DFT results

1. BaCr2NiO8 (space group R-3, rhombohedral): r²SCAN+U formation energy -2.01 eV/atom
2. RbTe2Ti (space group R-3m, rhombohedral): r²SCAN+rVV10 formation energy -1.02 eV/atom
3. LuScAl2O6 (space group R3): r²SCAN+D3(BJ)-ATM formation energy -3.58 eV/atom
4. As2KMnO7 (space group P-1, triclinic): r²SCAN+U formation energy -1.74 eV/atom
5. Ba7SiN6 (space group Pbcn): r2SCAN formation energy -0.80 eV/atom
6. La2OSn2Y2 (space group I4/mmm, tetragonal): HSE06 (remark: doubtful: it includes the strain energy of another functional's geometry) formation energy -1.54 eV/atom
7. Ti2Au2AlIn (space group P-4m2): LDA formation energy -0.45 eV/atom
8. AlCuIrNb (space group P42/mmc, tetragonal): LDA (remark: doubtful: it includes the strain energy of another functional's geometry) formation energy -0.32 eV/atom